Computed values

We ran RPBE on Zn<sub>11</sub>Hf<sub>3</sub>(010) (space group Cmmm, no. 65) (remark: on (010), next to Hf and Zn, at a higher saddle than the lowest, with the bond at 1.19 Å) and found that its RPBE energy of the N<sub>2</sub> dissociation transition state relative to the gas-phase molecule and clean surface is 2.04 eV.